Simulation summary

| crystal | space group | method | result |
|---|---|---|---|
| V8SiGe3 | P422 | MACE-MPA-0 (machine-learned potential) | volume of the conventional unit cell (12 atoms) 164.4 Å³ |
| monoclinic gallium aluminum oxide (Ga2Al4O9) | C2/m, monoclinic | r2SCANh | volume of the conventional unit cell 576.0 Å³; number of formula units Z 4; volume per atom 9.600 Å³ |